{"compound": "TlAlK₂Te₄", "space_group": "No. 121", "method": "SevenNet-0 (machine-learned potential)", "conventional cell volume (Z = 2) [Å³]": 576.6}
{"compound": "AlPd₂Ba", "space_group": "No. 59", "method": "PET-MAD-S 1.6 (machine-learned potential)", "unit cell volume [Å³]": 190.7, "number of formula units Z": 2, "volume per atom [Å³]": 23.84}
{"compound": "SnBi₄Te₇", "space_group": "No. 164", "method": "HSE06+D3", "unit-cell volume (Z = 1) [Å³]": 384.5, "volume per atom [Å³]": 32.04}
{"compound": "Sn3PbSe4", "space_group": "Pm-3m", "method": "PET-OMAD-S (machine-learned potential)", "unit cell volume [Å³]": 214.8, "number of formula units Z": 1, "volume per atom [Å³]": 26.85}
{"compound": "Ni₂Re₂Ta₅C₃", "space_group": "No. 139", "method": "r2SCAN meta-GGA", "unit cell volume (Z = 2) [Å³]": 307.0, "volume per atom [Å³]": 12.79}
{"compound": "alpha-GaO₂H", "space_group": "No. 62", "method": "r2SCAN meta-GGA", "unit cell volume (Z = 4) [Å³]": 131.7, "volume per atom [Å³]": 8.230}
{"compound": "HfSi2C3", "space_group": "Imm2", "method": "r2SCAN meta-GGA", "unit-cell volume (12 atoms) [Å³]": 144.2, "volume per atom [Å³]": 12.01}
{"compound": "Ga₂Cu₂SeS₃", "space_group": "No. 5", "method": "MS-B86bl", "unit cell volume (16 atoms) [Å³]": 315.0, "volume per atom [Å³]": 19.69}